formula  symmetry  system  method  remark  result  expt.
SnMg2S4  P4122  -  HSE06  -  calculated band-gap energy 2.47 eV  SnMg2S4 (orthorhombic, Pnma): band gap = 2.05 eV (approximate)
Cu2Na4S3  I41/a  -  r2SCAN  -  E_form -0.96 eV per atom  -
amorphous Zn53Sn39Ga8 oxide  -  -  r2SCAN+rVV10  a learned potential made the glass  high-frequency relative permittivity (ε_∞) 4.19; static dielectric constant 15.8  -
hexagonal TaB2(10-11)/tetragonal Ba3In2O6(001) interface  -  -  r2SCAN+rVV10  -  shortest distance across the interface 1.47 Å; interface dipole Δ 1.99 eV  -
rock salt SrTe  -  -  r2SCAN + SOC  -  thermopower of the undoped material at 900 K assuming DOS-proportional scattering -265 μV/K  -
InAg2SbS4  Pmn21  -  HSE06  -  calculated band-gap energy 2.00 eV  -
PdNiNb  Pmmm  periodic 1/1 multilayer  PBEsol  -  density of electronic states g(E) within roughly 0.4 eV on either side of the Fermi level 0.707 states/eV per atom  -
AlFeMnSi  Pmmm  -  r2SCAN  -  C44 170 GPa; C55 89.2 GPa; C66 91.7 GPa  -
A15 V3Ge  Pm-3n  -  r2SCAN  -  magnetisation μ_0M 0.11 T; Fermi-level spin polarization -33 %  -
UScLiS4  Imma  -  r2SCAN  -  calculated band-gap energy 0.00 eV  -
TiRaF6  R-3m  -  HSE06  -  calculated direct band gap 6.90 eV; calculated SOC-corrected band gap 6.79 eV; calculated smallest direct gap including spin–orbit coupling (SOC) 6.90 eV  -
In2Au2MgCa  P-3m1  -  HSE06  -  lowest zone-center optical phonon frequency (negative if imaginary) 42.71 cm⁻¹  -